| formula | symmetry | case | method | remark | result |
|---|---|---|---|---|---|
| SrRhF6 | P-1 | T/K = 300 | r2SCAN | - | CV 2.73 MJ/(m³ K) |
| RhCu3Ga3 | P63/m | - | r2SCAN | - | reflectivity (450 nm) 51 %; reflectivity (550 nm) 47 %; reflectivity (633 nm) 55 %; reflectivity (650 nm) 56 % |
| CaCuCo2F8 | Cmmm | - | HSE06 | - | calculated minimum direct band gap 3.33 eV |
| CrAl10 | Fd-3m | - | r²SCAN + SOC | - | μ_orb of Cr (spins ∥ a) -0.007 μB |
| Y3Co8Zn | R3m | - | r2SCAN | - | normalized volume derivative of the magnetic moment, (V/M)(dM/dV) 1.02; bulk modulus B 117 GPa |
| yttrium oxyfluoride | - | neutral F vacancy, rhombohedral, neutral, unpaired electrons: 1 | HSE06 | not checked against measurements | formation energy with respect to 1/2 F2 in the gas phase 6.57 eV |
| AgMnAuO4 | Imma | - | r²SCAN+U | - | absolute value of the spin moment μS at the Mn site (SOC included) 2.58 μB |
| cuprous oxide | I4_1/amd | - | r2SCAN | - | square root of the per-axis mean-square displacement (MSD) of Cu at 0 K 0.053 angstrom; square root of the per-axis mean-square displacement (MSD) of O at 0 K 0.063 angstrom |
| In2Al3AsP4 | R3m | - | r2SCAN | - | directional harmonic mean hole mass ⟨1/mh*⟩⁻¹ 0.297 m_e; Voigt–Reuss–Hill shear modulus 41.80 GPa; aggregate Young's modulus Y (VRH) 106.3 GPa; elastic constant C11 140.1 GPa; elastic constant C12 48.92 GPa |
| La6SiAs2S3 | C2/m | - | r²SCAN+rVV10 | - | La 5d partial density of states at the Fermi level per eV per La atom 0.47; La 4f partial density of states at the Fermi level per eV per La atom 0.073; Si 3p partial density of states at the Fermi level per eV per Si atom 0.16; As 4s partial density of states at the Fermi level per eV per As atom 0.001; As 4p partial density of states at the Fermi level per eV per As atom 0.071; S 3p partial density of states at the Fermi level per eV per S atom 0.047 |
| ZrTaAs | I4/mmm | - | r2SCAN | - | average Bader volume of Zr 15.6 Å^3; average Bader volume of Ta 16.6 Å^3; average Bader volume of As 23.1 Å^3 |
| Tl3Sr2UTe6 | C2/m | - | r²SCAN+rVV10 | - | m* of holes at 2° from the a-axis 1.2 m_e; hole effective mass along b 1.4 m_e; hole effective mass at 2° from the c* axis 5.4 m_e |
| Pd5Al3 | Pbam | T/K = 300 | r2SCAN | - | force from third-order IFCs as % of that from second-order IFCs at classical thermal displacements 19; four-phonon scattering as a percentage of all scattering of heat-carrying phonons 11; percent of lattice heat conduction due to interband phonon tunneling 9 |
| Ba2CaCuFe2F14 | C2/c | - | r²SCAN+U and HSE06 | - | high-frequency dielectric constant 2.40; ε_ionic 7.24; optical refractive index 1.55; birefringence Δn 0.007; reflectance R (hν < Eg) 0.046; high-frequency polarizability α∞ 20.8 Å³ per formula unit |
| ferroelectric orthorhombic hafnium oxide (210)/orthorhombic silicon diselenide (100) heterointerface | - | - | r²SCAN+rVV10 with HSE06 band edges | - | valence band discontinuity ΔEv (positive if higher in HfO2) -1.16 eV; conduction band discontinuity ΔEc (positive if higher in HfO2) 2.22 eV |
| aluminum monoxycarbide | P-4m2 | - | TASK | - | calculated lowest direct band-gap energy E_dir 2.439 eV |
| Mg3In2F8 | C2/m | - | HSE06 | - | calculated minimum direct band gap 4.13 eV; calculated energy gap including spin-orbit interaction 3.39 eV |
| ordered BiTe0.5S1.5 | P1 | - | r2SCAN | doubtful | mean electronic dielectric constant ε∞ 9.919; directionally averaged long-wavelength refractive index 3.150 |
| CaZnTeO5 | C2/c | - | evGW0@r²SCAN | - | calculated width of the largest electronic gap close to EF 4.633 eV; calculated ε(lowest unoccupied) − ε(highest occupied) 4.633 eV |
| hexagonal tungsten diselenide (0001)/orthorhombic magnesium heptaboride (011) heterointerface | - | - | r²SCAN+rVV10 with HSE06 band edges | - | valence band discontinuity ΔEv (positive if higher in WSe2) 0.07 eV; conduction band discontinuity ΔEc (positive if higher in WSe2) -0.66 eV |
| C9H12N2O4 | Cc | - | r²SCAN+rVV10 | - | E_hull 191 meV/atom; crystal binding energy relative to isolated atoms 4.76 eV atom⁻¹; volumetric mass density 1.43 g cm⁻³ |
| Ca2Mg2GeSi | P4mm | Dy substituting for Ca, Wyckoff position 1a at (0, 0, 0), chemical potentials most favourable to the defect | r²SCAN with HSE06 band edges | - | energy of formation for net charge +1 with the electron chemical potential at the VBM 0.32 eV; energy of formation for net charge 0 with the electron chemical potential at the VBM 0.81 eV |
| BaCoZnGa2 | P4/mmm | - | r2SCAN | - | TC 190 K; TMF 239 K; paramagnetic Curie temperature θp 239 K; width of the magnon spectrum 196 meV |
| KErO2 | R-3m | interstitial O | HSE06 | further charges may be stable; 4f levels left out | (+/0) charge transition level above the VBM 0.71 eV; (+/0) charge transition level below the CBM 4.93 eV; (0/2-) charge transition level above the VBM 3.48 eV; (0/2-) charge transition level below the CBM 2.16 eV |